MoWTe$_2$Se$_2$ (P3m1, no. 156) by r2SCAN+rVV10 → conventional cell volume 276.5 Å³, number of formula units Z 2, volume per atom 23.04 Å³
Sc3Pt2Sn3 (P-62m) by DFT (PBEsol) → conventional cell volume (8 atoms) 159.0 Å³
Nb-Hf-Al compound NbHfAl (Imma, no. 74) by DFT (r2SCAN) → conventional cell volume (12 atoms) 226.8 Å³
α-molybdenum trioxide by DFT (LDA) → conventional cell volume (Z = 4) 190.0 Å³
pyrite-type ruthenium disulfide (Pa$\bar{3}$, no. 205) by PET-OMAD-S (machine-learned potential) → conventional cell volume (12 atoms) 173.6 Å³, volume per atom 14.47 Å³
Sn$_4$Ge$_{10}$SiC (P1, no. 1) by DFT (PBEsol) → conventional cell volume (Z = 1) 378.6 Å³
tetragonal strontium titanate by N12 → conventional cell volume (Z = 4) 234.0 Å³, volume per atom 11.70 Å³
Bi$_2$Sb$_2$SSe$_5$ (C2/m, no. 12) by PBE+D3(BJ) → conventional cell volume 534.7 Å³, number of formula units Z 2